First-principles data

KAg2NpCl8 [P-1] by r2SCAN+rVV10 → energy above hull 49 meV/atom, cohesive energy 3.43 eV/atom, density 3.96 g/cm³, formation energy with spin-orbit coupling -1.535 eV/atom
LiMoO2(PO4) [Pbcn] by r²SCAN → energy above hull 0.0 meV/atom, cohesive energy 5.37 eV/atom, density 3.18 g/cm³
chalcopyrite MgSiN2 by r²SCAN → energy above hull 33 meV/atom, cohesive energy 5.33 eV/atom, density 3.16 g/cm³ [experiment: MgSiN2 (Pna21): density 3.14 g/cm³ (ceramic, 300 K)]
monoclinic Sn2Ca3Si4O14 [C2/c] by r²SCAN → energy above hull 75 meV/atom, cohesive energy 5.92 eV/atom, density 3.85 g/cm³, formation energy with spin-orbit coupling -2.821 eV/atom
C16H10Fe2N2O5S [P-1] by r2SCAN+rVV10 → energy above hull 289 meV/atom, cohesive energy 5.33 eV/atom, density 1.84 g/cm³
tetragonal Cu2YbLa3O8 [P4mm] by r2SCAN+U → energy above hull 29 meV/atom, density 7.31 g/cm³
monoclinic Fr2N2Br [C2/m] by r2SCAN+rVV10 → energy above hull 19 meV/atom, density 6.00 g/cm³, formation energy with spin-orbit coupling -0.910 eV/atom
orthorhombic CuTbSrS3 [Cmcm] by r²SCAN (remark: 4f levels left out) → energy above hull 0.0 meV/atom, density 5.13 g/cm³
hexagonal VAlGd3S7 [P6_3] by r²SCAN → energy above hull 0.0 meV/atom, cohesive energy 5.41 eV/atom, density 5.11 g/cm³
tetragonal AcPbO2Cl [I4mm] by r2SCAN+rVV10 → energy above hull 53 meV/atom, cohesive energy 5.40 eV/atom, density 7.77 g/cm³, formation energy with spin-orbit coupling -2.558 eV/atom
triclinic HgCu2RbCl6 [P-1] by r2SCAN+U+rVV10 → energy above hull 47 meV/atom, density 4.23 g/cm³, formation energy with spin-orbit coupling -1.023 eV/atom
orthorhombic InZnSr2O5 [Cmc2_1] by r²SCAN → energy above hull 97 meV/atom, cohesive energy 4.56 eV/atom, density 5.92 g/cm³
orthorhombic Th2Rb2Se5 [Cmce] by r2SCAN+rVV10 → energy above hull 4 meV/atom, cohesive energy 5.00 eV/atom, density 6.21 g/cm³, formation energy with spin-orbit coupling -1.898 eV/atom
monoclinic C2H5N5 [P2_1/c] by r2SCAN+rVV10 → energy above hull 218 meV/atom, cohesive energy 4.27 eV/atom, density 1.65 g/cm³
trigonal DyBaRbBr6 [P-31c] by r2SCAN+rVV10 (remark: 4f levels left out) → energy above hull 65 meV/atom, density 3.98 g/cm³
monoclinic IrTe3 [P2_1/c] by r2SCAN+rVV10 → energy above hull 0.0 meV/atom, cohesive energy 4.06 eV/atom, density 8.54 g/cm³, formation energy with spin-orbit coupling -0.269 eV/atom [experiment: IrTe3 (phase not stated): density 9.5 g/cm³ (298 K)]
orthorhombic Sr3SiCl2 [Immm] by r2SCAN+rVV10 → energy above hull 32 meV/atom, cohesive energy 3.89 eV/atom, density 3.27 g/cm³
triclinic CuNaCl3 [P-1] by r2SCAN+rVV10 → energy above hull 36 meV/atom, cohesive energy 3.15 eV/atom, density 2.86 g/cm³
orthorhombic BaB2S3O13 [Pnma] by r²SCAN → energy above hull 0.0 meV/atom, cohesive energy 5.16 eV/atom, density 3.20 g/cm³
cubic NbSmBa2O6 [Fm-3m] by r²SCAN (remark: 4f levels left out) → energy above hull 9 meV/atom, density 6.49 g/cm³ [experiment: density 6.666 g/cm³]
Cs2Pt(CN)4 [Imma] by r²SCAN → energy above hull 0.0 meV/atom, cohesive energy 5.44 eV/atom, density 3.57 g/cm³, formation energy with spin-orbit coupling -0.281 eV/atom
tetragonal PaCe2O4Se [P4/mmm] by r2SCAN+U → energy above hull 16 meV/atom, density 7.76 g/cm³
monoclinic Bi2CeCs3Se6 [C2/m] by r2SCAN+rVV10 → energy above hull 0.0 meV/atom, cohesive energy 3.62 eV/atom, density 5.82 g/cm³, formation energy with spin-orbit coupling -1.245 eV/atom
orthorhombic PbKPO4 [Pnma] by r²SCAN → energy above hull 0.0 meV/atom, cohesive energy 4.85 eV/atom, density 5.37 g/cm³, formation energy with spin-orbit coupling -2.174 eV/atom
RaB2C2 [I4/mcm] by r²SCAN → energy above hull 48 meV/atom, cohesive energy 6.00 eV/atom, density 6.44 g/cm³, formation energy with spin-orbit coupling -0.189 eV/atom
rhombohedral TcBaF6 [R-3] by r²SCAN → energy above hull 0.0 meV/atom, cohesive energy 4.92 eV/atom, density 5.05 g/cm³
rhombohedral NbCs3OS3 [R3m] by r2SCAN+rVV10 → energy above hull 0.0 meV/atom, cohesive energy 4.40 eV/atom, density 3.84 g/cm³
triclinic MgCuBa2Sb2F14 [P-1] by r2SCAN+U → energy above hull 78 meV/atom, density 4.78 g/cm³, formation energy with spin-orbit coupling -3.079 eV/atom
orthorhombic BaCl2O8 [Fddd] by r²SCAN → energy above hull 81 meV/atom, cohesive energy 3.23 eV/atom, density 3.64 g/cm³ [experiment: BaCl2O8 (hexagonal): density 3.681 g/cm³ (298 K)]
monoclinic C8H14N2O5 [Cc] by r2SCAN+rVV10 → energy above hull 119 meV/atom, cohesive energy 4.59 eV/atom, density 1.50 g/cm³
monoclinic RhY2Na3O6 [C2/m] by r²SCAN → energy above hull 49 meV/atom, cohesive energy 5.27 eV/atom, density 4.87 g/cm³
triclinic Hf3CeO8 [P1] by r²SCAN → energy above hull 56 meV/atom, cohesive energy 7.54 eV/atom, density 9.43 g/cm³, formation energy with spin-orbit coupling -3.722 eV/atom